Calculated properties

- Pd3ZnAl2 (P4/mmm): r2SCAN bulk modulus 165 GPa
- CaBi2ZrO6 (R3): r2SCAN calculated least direct gap 3.71 eV, calculated band gap with spin-orbit coupling 3.03 eV
- TiWO5 (Pmc21), +0.75% uniaxial strain along [100]: PBEsol calculated smallest direct gap 0.780 eV
- forsterite (Mg2SiO4) (Pnma), Al on Si's site: r²SCAN with HSE06 band edges (remark: further charges may be stable) transition level above valence band (0/-1) 2.09 eV, transition level below conduction band (0/-1) 4.61 eV
- TmNiAl2 (Cmcm): r2SCAN shear modulus 67.1 GPa, Young's modulus 166 GPa, Poisson ratio 0.23, density 6.86 g/cm³, hydrostatic bulk modulus 102 GPa, universal anisotropy index 0.56
- K3Y2PuSe6 (C2/m): r²SCAN+rVV10 energy above hull 1 meV/atom, cohesive energy 4.60 eV/atom, density 4.83 g/cm³, formation energy with spin-orbit coupling -1.976 eV/atom
- Pd15PtBi4 (P4/mmm): r2SCAN electrons per atom (filled shells, Bi 6p) 2.9, band centre from the Fermi level (filled shells, Bi 6p) -4.65 eV
- HfZr2NiRu2Al3 (Amm2): r2SCAN interband ε2 (3 eV) 18, interband ε2 (5 eV) 9.0
- ZnO (F-43m), Mg on Zn's site, in the growth that favours it most: r²SCAN with HSE06 band edges formation energy with Fermi level at valence band top (charge 0) 0.14 eV
- In(101) on top of β-YF3-type YF3(111): r²SCAN+rVV10 spacing 2.27 Å
- HfNi2Sn2 (P4/nmm): r2SCAN mean Bader basin volume (Hf) 17.0 Å³, mean Bader basin volume (Ni) 15.6 Å³, mean Bader basin volume (Sn) 20.9 Å³
- CsVW2S6 (P-62m), temperature: 300: r²SCAN+rVV10 lattice thermal conductivity along c at 300 K by the Boltzmann equation in r2SCAN 0.91 W/(m K)
- InAl3P2As2 (R3m): HSE06 calculated band gap 2.02 eV
- Sc2InN3 (P-3m1): r2SCAN calculated least direct gap 2.49 eV
- KPt2As2 (I4/mmm): PET-OMat-S (machine-learned potential) lowest optical phonon at the zone centre (negative if imaginary) -57.90 cm⁻¹
- Rb2NaTiF6 (Immm): r²SCAN+U effective density of valence states at 300 K 9.1e+20 per cm³
- Sr2PdZn3Ga4 (P-4m2), (1 1 2)-oriented surface, top layer ZnGa, then Sr2PdZnGa2: r2SCAN surface energy 0.83 J/m²
- Sr2Pt4Sn3Si (P-4m2): r2SCAN energy of formation -0.83 eV per atom
- C9H12Br2CuN4O3 (P-1): HSE06 calculated band gap 2.66 eV
- CsAlP2Se7 (C2): r²SCAN+rVV10 hole mass (along b) 1.1 m_e, hole mass (at 9° from [101]) 1.1 m_e, hole mass (at 23° from c) 4.4 m_e
- Mn4CuAgGa2 (Pm): PET-OMat-S (machine-learned potential) shear modulus (Hill average) 61.14 GPa, Young's modulus (Hill average) 160.0 GPa, Poisson's ratio (Hill average) 0.308, longitudinal speed of sound in a polycrystal 5.102 km/s, transverse speed of sound in a polycrystal 2.686 km/s, elastic Debye temperature 380.3 K
- MnFe3AlB4 (P42mc): r2SCAN largest atomic moment 2.10 μB, magnetisation 1.07 T, size of the spin polarisation at Fermi level 5 %, lead of parallel spins over the best other order 20.2 meV per magnetic atom
- Mg2VO3 (Immm), Mg and V on each other's sites, charge: 0: r²SCAN+U energy to exchange two nearby atoms 0.12 eV
- Ti2FeRh9 (P4/mmm): r2SCAN magnetisation 0.23 T, spin polarisation at Fermi level 4 %
- Tl2NaIrF6 (Fm-3m): PET-MAD-S 1.6 (machine-learned potential) volume 15.5 Å³ per atom
- a-TiO2-Ta2O5-SiO2-BaO (25 mol% Ta2O5, 13.7 mol% SiO2 and 8.8 mol% BaO, balance TiO2): r²SCAN+rVV10 (remark: a learned potential made the glass) Cahill-Pohl minimum thermal conductivity at 300 K 0.90 W/(m K), Cahill-Pohl minimum thermal conductivity at high temperature 1.0 W/(m K), longitudinal speed of sound 4.73 km/s, transverse speed of sound 2.64 km/s
- CaCu3Ru4O12 (Im-3): r2SCAN permittivity at 633 nm (ε1) 4.3
- CaTeO4 (Pbcn), at T = 300 K: r2SCAN median free path (heat carriers) 56 nm, median speed (heat carriers) 2.6 km/s, median lifetime (heat carriers) 18 ps
- ZrPt3Al2 (P63/mmc), (10-14)-oriented surface, top layer Pt, then Al and Pt: r2SCAN outer atoms move out from slab middle (Pt) -0.32 Å
- Pr2Cu2O5 (Pbam): r²SCAN+U volume 12.2 Å³ per atom
- MgCu8Sn3 (P3m1): r2SCAN energy of formation 0.02 eV per atom
- W2Ga4Ge (P4/mbm): r²SCAN+rVV10 volume 15.9 Å³ per atom